Crystal  Symmetry  Functional  Result
PaZn<sub>2</sub>Al<sub>2</sub>  I4/mmm, no. 139  r2SCAN meta-GGA  total magnetic moment per atom 0.23 μ_B/atom
AgRuO<sub>3</sub>  Pnma, no. 62  r2SCAN meta-GGA  cell volume per atom 11.1 A^3/atom
FrCuNpTe3  Cmmm  r2SCAN+rVV10  largest site-resolved magnetic moment 3.28 μB; magnetic polarization J 0.00 T; E(lowest non-FM order) − E(FM) -1 meV per magnetic atom
WGe  P-6m2, no. 187  DFT (PBEsol)  phonon-limited basal-plane resistivity at 300 K 21.96 uOhm cm; phonon-limited resistivity along the c axis at 300 K 7.239 uOhm cm; electron-phonon mass enhancement parameter λ 0.169; electron mean free path (EMFP) at 300 K 18.53 nm
Mn<sub>3</sub>Al  Pm-3m, no. 221  r2SCAN meta-GGA  largest site-resolved magnetic moment 3.51 μB; magnetic polarization J 0.00 T; modulus of the electron spin polarization P(E<sub>F</sub>) 0.0 %; E(lowest non-FM order) − E(FM) -69.1 meV per magnetic atom
SrCu<sub>2</sub>Sb<sub>2</sub>  P-3m1, no. 164  DFT (PBE)  enthalpy of formation -0.31 eV atom⁻¹
lanthanum yttrium oxide  P3m1, no. 156  HSE06@PBE  calculated smallest valence-to-conduction band gap at the same k-point 6.225 eV
LaTe2  P4/nmm  r2SCAN+rVV10  enthalpy of formation -1.64 eV atom⁻¹